Simulation summary

OFR2 predicts that AlGaBi2S4 in C2/m (remark: doubtful: it includes the strain energy of another functional's geometry) has an energy of mixing from AlBiS2 and GaBiS2 in the C2/c structure of 1.030 meV/atom.